Simulation summary

With r²SCAN+SOC, we obtain for tetragonal Ta3Pd2 (space group I4/mmm, no. 139) a unit cell volume (10 atoms) of 166.9 Å³ and a volume per atom of 16.69 Å³.
Calculations on orthorhombic CdSb (space group Pbca, no. 61) with rev-vdW-DF2 yield a unit-cell volume (16 atoms) of 471.2 Å³ and a volume per atom of 29.45 Å³.
With DFT-r2SCAN, we obtain for monoclinic Li2Ag2MgCl6 (space group C2/m, no. 12) a unit cell volume (22 atoms) of 452.3 Å³.
With SevenNet-l3i5 (machine-learned potential), we obtain for hexagonal PdCo2 (space group P6_3/mmc, no. 194) a unit cell volume (Z = 2) of 78.30 Å³.
With DFT-r2SCAN, we obtain for PdPt3Ni4Sn8 (space group I4mm) a unit cell volume of 580.9 Å³, a number of atoms in the cell of 32 and a volume per atom of 18.15 Å³.
Calculations on orthorhombic Co2Ni3CuAl6 (space group Pmm2, no. 25) with EAM (force field) yield a volume of the unit cell of 159.7 Å³ and a number of formula units Z of 1.
Calculations on RhSn (space group P213) with DFT-r2SCAN yield a unit cell volume (8 atoms) of 136.9 Å³.
With DFT-PBE, we obtain for trigonal ordered Cd0.5Zn0.5O (space group P3m1, no. 156) a cell volume V of 58.25 Å³ and a number of atoms in the cell of 4.
Calculations on hexagonal NbMoS4 (space group P-6m2, no. 187) with PBE+D3(BJ) yield a cell volume V of 107.9 Å³ and a number of atoms in the cell of 6.
With DFT-PBEsol, we obtain for trigonal In5GaP3Sb3 (space group P3m1, no. 156) a volume of the unit cell of 346.1 Å³ and a number of atoms in the cell of 12.
Calculations on TaNb3Zn4 (space group I4mm) with SevenNet-0 (machine-learned potential) (remark: doubtful: it relaxed to a cell whose proportions differ from the given one's by over 8%) yield a unit cell volume of 270.2 Å³, a number of formula units Z of 2 and a volume per atom of 16.89 Å³.
Calculations on cubic Ca4Po3Te (space group Pm-3m, no. 221) with DFT-r2SCAN yield a conventional cell volume of 274.5 Å³ and a number of atoms in the cell of 8.
Calculations on tetragonal PbSnO3 (space group P4mm, no. 99) with DFT (LDA) yield a unit cell volume (5 atoms) of 66.98 Å³.
With HISS, we obtain for orthorhombic LaCo3Pd2 (space group Cmmm, no. 65) a volume of the conventional unit cell (Z = 2) of 211.9 Å³.
Calculations on L10 NiZn with DFT-r2SCAN yield a unit-cell volume (2 atoms) of 23.12 Å³ and a volume per atom of 11.56 Å³.
With DFT-r2SCAN, we obtain for monoclinic Dy5Rh2O12 (space group C2/m, no. 12) a conventional cell volume (Z = 2) of 494.8 Å³.
Calculations on pyrite-type CdS2 (space group Pa-3, no. 205) with DFT-r2SCAN yield a conventional cell volume of 255.6 Å³ and a number of atoms in the cell of 12.
With DFT-HSE06, we obtain for hexagonal YO (space group P6_3/mmc, no. 194) a cell volume V (Z = 2) of 55.56 Å³.
With DFT-HSE06, we obtain for cubic Zn4Si (space group Im-3m, no. 229) a unit cell volume (10 atoms) of 186.4 Å³.
With PET-OMat-S (machine-learned potential), we obtain for trigonal ordered Ga0.75Al0.25N (space group P3m1, no. 156) a cell volume V of 91.76 Å³, a number of atoms in the cell of 8 and a volume per atom of 11.47 Å³.
Calculations on CoNiO2 (space group P2/m) with DFT (LDA) yield a unit cell volume of 33.99 Å³ and a number of atoms in the cell of 4.
With DFT-PBE, we obtain for monoclinic GeSi2O6 (space group C2, no. 5) a volume of the conventional unit cell (18 atoms) of 245.2 Å³ and a volume per atom of 13.62 Å³.
With DFT-PBEsol, we obtain for rhombohedral KRb2YI6 (space group R-3, no. 148) a volume of the unit cell (hexagonal axes) of 1419 Å³, a number of formula units Z of 3 and a volume per atom of 47.29 Å³.
Calculations on triclinic CsLiTeBr5Cl (space group P1, no. 1) with DFT-PBEsol yield a unit cell volume of 330.9 Å³, a number of formula units Z of 1 and a volume per atom of 36.76 Å³.